Crystal; Symmetry; Method; m_e* [m_0]
Cs₂TeBr₄Cl₂; I4/mmm; r²SCAN+rVV10; 0.49